DFT results

Within G₀W₀@r2SCAN, rhombohedral CaTaN₂ (R3̄m) is found to have a hot-electron lifetime at 2 eV (G0W0) of 3.1 fs, an electron λ_inel (2 eV, G₀W₀) of 1.5 nm, an electron λ_inel (5 eV, G₀W₀) of 1.1 nm, a G0W0 quasiparticle lifetime of holes 2 eV below the Fermi level of 3.6 fs and a hole IMFP at 2 eV (G0W0) of 1.7 nm.
CsCl-type ZrZn was studied in G₀W₀@r2SCAN, where its hot-electron lifetime at 2 eV (G0W0) equals 4.5 fs, its electron λ_inel (2 eV, G₀W₀) equals 2.5 nm, its electron λ_inel (5 eV, G₀W₀) equals 0.6 nm, its G0W0 quasiparticle lifetime of holes 2 eV below the Fermi level equals 3.6 fs and its hole IMFP at 2 eV (G0W0) equals 2.1 nm.
rhombohedral ZrB (R3̄m) was studied in G₀W₀@r2SCAN, where its hot-electron lifetime at 2 eV (G0W0) equals 5.5 fs, its electron λ_inel (2 eV, G₀W₀) equals 3.2 nm, its electron λ_inel (5 eV, G₀W₀) equals 0.8 nm, its G0W0 quasiparticle lifetime of holes 2 eV below the Fermi level equals 3.1 fs and its hole IMFP at 2 eV (G0W0) equals 1.1 nm.